Crystal, Space group, Case, Theory, Remark, Result, experimental value
Cr2 Ga1 V6, No. 12, -, r2SCAN, -, magnitude of the Ga quadrupole coupling constant 7.29 MHz; highest NQR transition frequency for Ga 3.69 MHz, -
Cu2MgSiS4, Pmn21, -, r2SCAN, -, hull distance 2 meV atom⁻¹; atomisation energy per atom 4.09 eV/atom; ρ 3.43 g/cm^3, "density 3.392 g/cm³ (orthorhombic, from X-ray cell)"
Ir1 Pd2 Sc3 Sn3, No. 189, -, r2SCAN, -, theoretical energy band gap 0.0 eV, -
beryllium diphosphide, No. 14, -, r2SCAN + spin-orbit coupling, -, intrinsic electrical conductivity divided by the relaxation time at 600 K 7.1e-05 ×10¹⁸ per Ω m s; intrinsic electrical conductivity divided by the relaxation time at 900 K 0.0065 ×10¹⁸ per Ω m s, -
Cl5 Cu1 Fr2, No. 107, -, r2SCAN+rVV10 shifted to the HSE06 gap, -, ordinary refractive index at 589 nm 0.14; real part of the refractive index for E ∥ c at 589 nm 1.05, -
Sr4NiO6, R-3c, at 600 K, r2SCAN+U, -, Λ_median of heat-carrying phonons 12 nm; median heat-carrier speed 2.9 km s⁻¹; median lifetime of heat-carrying phonons 3.6 ps, -
C1 Ga3 Zr3, No. 227, -, r2SCAN, -, formation enthalpy -0.6 eV/atom, -
(101̄7)-oriented As2 Mo1 Te2 surface, No. 160, -, r2SCAN+rVV10, may be polar, surface energy per unit area 0.8 J m-2, -
Ti3Pt4Sb4, I-42m, -, r2SCAN, -, high-frequency dielectric constant 17.8; ε_0 − ε_∞ 3.70; index of refraction (n) 4.22; birefringence Δn 0.091; reflectance R (hν < E_g) 0.381; electronic polarisability 47.6 Å³ per formula unit, -
As1 P2 Te3 Y6, No. 12, -, r2SCAN+rVV10, -, plasma frequency ω_p 3.84 eV; Fermi velocity v_F (rms) 6.20 ×10⁵ m/s; electrical resistivity times electron MFP 21.4 ×10⁻¹⁶ Ω m²; smallest principal plasma frequency 2.64 eV; largest principal value of ω_p 4.32 eV; resistivity–mean free path product along the best axis 16.8 ×10⁻¹⁶ Ω m², -
Au1 Bi2 La1, No. 129, -, r2SCAN+rVV10, -, zz component of the La electric-field-gradient tensor in its principal axis system -1.68 ×10²¹ V/m²; asymmetry parameter of the electric field gradient at La 0.00; magnitude of the La quadrupole coupling constant 8.37 MHz; highest NQR transition frequency for La 1.79 MHz, -
barium zinc germanate, No. 173, -, r2SCAN, -, ratio of bulk modulus to shear modulus 2.60; longitudinal elastic wave velocity (v_l) 4.80 km s⁻¹; shear sound velocity 2.42 km s⁻¹; average sound velocity 2.71 km s⁻¹; Debye temperature θ_D 321 K; minimum lattice thermal conductivity 0.85 W/(m K), -
Cl2 Mg2 S1, No. 164, -, r2SCAN, -, magnetic moment per atom 0.0 μB per atom, -
HgCo(SeCN)4, I-4, -, r2SCAN shifted to the HSE06 gap, -, ordinary refractive index at 589 nm 2.19; real part of the refractive index for E ∥ c at 589 nm 2.02, -
La1 P1 Pt1, No. 194, -, r2SCAN, -, formation enthalpy -1.6 eV/atom, -
AlB2, P6/mmm, "P substituting for B, 1 in 48", r2SCAN+D4, doubtful, substitutional energy 3.0 eV, -
CaCu2O4, I41/a, -, r2SCAN + spin-orbit coupling, "The undoped crystal's own electrons and holes change the coefficient by 10 μV/K or more up to 10¹⁸ per cm³ at 600 K and up to 10¹⁹ at 900 K, and the second set's often at heavier doping and lower temperature too. Those values, of which some even have their sign reversed, hang on the gap, and on giving electrons and holes the same relaxation time. r2SCAN usually makes a gap too narrow; The holes are so heavy that they may hop rather than move in bands, which the calculation assumes", intrinsic a-axis thermopower at 600 K -448 uV/K; intrinsic a-axis thermopower at 900 K -327 uV/K; Seebeck tensor component S_cc at 600 K without doping -464 uV/K; Seebeck tensor component S_cc at 900 K without doping -360 uV/K, -
Au1 Ba1 P1 Zn2, No. 107, -, r2SCAN, -, "ħω_p (intraband, unscreened) 4.11 eV; minimum Drude plasma frequency over polarization directions 1.88 eV; first (lowest) plasmon energy 12.34 eV; solar absorptivity of the opaque material 53 %; VLT (10 nm film) 29 %; width of the hyperbolic frequency range 0.77 eV", -
Ba1 O6 Se2 Sr1, No. 148, -, HSE06, -, lowest zone-center optical phonon frequency (negative if imaginary) 73.44 1/cm, -
Se2 Sn1 Te2 Zr1, No. 164, -1.5% biaxial strain in the (0001) plane, HSE06+D3(BJ), -, theoretical energy band gap 0.0 eV, -
Bi1 C4 N4 Rb1 S4, No. 18, -, r2SCAN, -, "ω_LO,max 2107 1/cm", -
Ba3 Pd9 Sn2, No. 71, -, r2SCAN, -, formation enthalpy -0.6 eV/atom, -
Cu1 Sc2 Si3, No. 69, -, r2SCAN, -, formation enthalpy -0.6 eV/atom, -
B4 Ce1 O12 V3, No. 155, -, r2SCAN+U, -, electron DOS effective mass 13 m₀; N_c at room temperature 1.2e+21 cm^-3; ΔE to next CB (same spin) 0.01 eV; hole density-of-states effective mass 32 m₀; effective density of states in the valence band at room temperature 4.6e+21 cm^-3; energy offset ΔE to the next same-spin valence band 0.70 eV, -